Computed values

r²SCAN+rVV10 predicts that hexagonal LaGa2(0001)/olivine-type BeAl2O4(100) has a shortest interatomic distance across the interface of 2.43 Å and an interface dipole barrier of 0.513 eV.

r²SCAN+rVV10 predicts that cubic Ca(111)/trigonal MgBr2(0001) has a shortest interatomic distance across the interface of 3.48 Å and an interface dipole barrier of 0.894 eV.

r²SCAN+rVV10 predicts that P63/mmc NiSb(10-11) on I-42m Cu2CdSiTe4(001) has a shortest interatomic distance across the interface of 2.42 Å and an interface dipole barrier of 0.263 eV.

r²SCAN+rVV10 predicts that rhombohedral IrF3(10-11)/cubic BaTe(100) has a shortest interatomic distance across the interface of 2.41 Å and an interface dipole barrier of 3.39 eV.